Crystal	Symmetry	Method	Remark	Result
In3Ga4AlAs8	Pm	PET-OMat-S (machine-learned potential)	-	cell volume 413.9 Å³; number of formula units Z 1
monoclinic Pd8ZnAl2	C2/m, no. 12	r2SCAN meta-GGA	-	cell volume (22 atoms) 319.9 Å³
monoclinic TaW2NbC3	Cm, no. 8	r2SCAN meta-GGA	-	cell volume (Z = 2) 165.2 Å³
monoclinic C12H12O4	C2/m, no. 12	PET-OMat-S+D3(BJ) (machine-learned potential)	doubtful: it relaxed to a cell whose proportions differ from the given one's by over 8%	cell volume 503.4 Å³; number of atoms in the cell 56
γ′-Ni3Al	Pm-3m, no. 221	HSE03	-	cell volume (4 atoms) 44.58 Å³
orthorhombic Mo2Co3Al	Cmmm, no. 65	DFT (PBEsol)	-	cell volume (Z = 2) 145.9 Å³; volume per atom 12.16 Å³
tetragonal Ba9SrTi10O30	P4, no. 75	BLYP	it relaxed far from the starting structure	cell volume 721.0 Å³; number of formula units Z 1
rhombohedral ReB2	R-3m, no. 166	DFT (PBEsol)	-	cell volume (hexagonal axes) 158.5 Å³; number of atoms in the cell 18; volume per atom 8.804 Å³